crystal; space group; method; remark; electronic DOS in a window of about ±0.2 eV centered on the Fermi energy [states/eV per atom]
tetragonal TaRu3Ga2; P4/mmm; HISS; doubtful; 0.217